Q: What does PBEsol give for NbTaSc2O8 (P2) (remark: doubtful)?
A: The orientationally averaged effective hole mass (harmonic average) is 2.664 m_0.

Q: What does WC give for wolframite-type gallium niobate (remark: doubtful)?
A: The orientationally averaged effective hole mass (harmonic average) is 2.041 m_0.

Task: estimate the PBEsol result for CdNaCsO2 (C2/m) (remark: doubtful).
Answer: orientationally averaged effective hole mass (harmonic average) 2.032 m_0

Q: What does PBEsol give for BaCa2CdSi2O8 (P-3m1) (remark: doubtful)?
A: The orientationally averaged effective hole mass (harmonic average) is 2.628 m_0.

Task: estimate the r2SCAN+rVV10 result for Sb4S3Te3 (Cm).
Answer: orientationally averaged effective hole mass (harmonic average) 0.353 m_0

Task: estimate the rMGGAC result for Mg3BN3 (P4/mmm) (remark: doubtful).
Answer: orientationally averaged effective hole mass (harmonic average) 0.840 m_0

Q: What does PBEsol give for NbTa3O10 (Cm) ((001)-plane biaxial strain: +0.8%) (remark: doubtful)?
A: The orientationally averaged effective hole mass (harmonic average) is 2.197 m_0.

Q: What does vdW-DF-cx give for RuBi4Br2 (I4/m) (+3% biaxial strain in the (110) plane, other dimensions held) (remark: doubtful)?
A: The orientationally averaged effective hole mass (harmonic average) is 3.135 m_0.

Q: What does rVV10 give for Sb4Te4I3Cl (Cm)?
A: The orientationally averaged effective hole mass (harmonic average) is 0.362 m_0, the isotropic shear modulus μ (Hill approximation) is 10.99 GPa, the Hill-averaged Young's modulus is 28.38 GPa and the Poisson's ratio (Voigt–Reuss–Hill average) is 0.291.

Q: What does rVV10 give for a sheet of AgCrO3F (C2/m) (1 layer)?
A: The orientationally averaged effective hole mass (harmonic average) is 1.466 m_0.

Q: What does rMGGAC give for Ga2S5 (C2/m) (remark: doubtful)?
A: The orientationally averaged effective hole mass (harmonic average) is 0.992 m_0.

Q: What does vdW-DF-C09 give for SnGeSTe (Pm)?
A: The orientationally averaged effective hole mass (harmonic average) is 0.267 m_0.

Task: estimate the rVV10 result for C10H10Cl2ZnN6O2 (P-1) (on the lattice of C10H10Cl2HgN6O2) (remark: doubtful).
Answer: orientationally averaged effective hole mass (harmonic average) 4.019 m_0

Task: estimate the TASK result for GaCuSi2O6 (R3) (remark: doubtful).
Answer: orientationally averaged effective hole mass (harmonic average) 4.970 m_0

Task: estimate the PBEsol+U result for NaTaO3 (sodium tantalate) (Pm-3m) (lattice parameters set to NaUO3 values) (remark: doubtful).
Answer: orientationally averaged effective hole mass (harmonic average) 1.947 m_0

Task: estimate the r2SCAN+D3(BJ) result for C18H14O2Se2 (P-1) (remark: doubtful).
Answer: orientationally averaged effective hole mass (harmonic average) 1.493 m_0